Simulation summary

Hf-Ta-Mo compound HfTaMo (space group Imma); DFT-r2SCAN; shear modulus of elasticity: 63.8 GPa; modulus of elasticity: 172 GPa; Poisson's coefficient ν: 0.35; density ρ: 13.4 g cm⁻³; modulus of hydrostatic compression: 185 GPa; universal anisotropy index A^U: 0.11
nickel gallium germanide Ni9Ga2Ge (space group P4/mmm); DFT-r2SCAN; n(Ge 4s) per atom summed over filled states: 1.5; Ge 4s-band center vs. EF (occupied states): -9.69 eV; n(Ge 4p) per atom summed over filled states: 3.0; Ge 4p-band center vs. EF (occupied states): -4.95 eV
Sc3PdGa3 (space group C2/m); DFT-r2SCAN; average interband ε2 from 800 to 2500 nm: 39.7; mean absorption cross section per unit volume of a small sphere in water at wavelengths from 700 to 1350 nm: 5.9 μm² per μm³; mean absorption cross section per unit volume of a small sphere in water at wavelengths from 400 to 700 nm: 21.8 μm² per μm³
calcium gold antimonide Ca5Au2Sb5 (space group C2/m); r2SCAN+rVV10; E_form: -0.95 eV/atom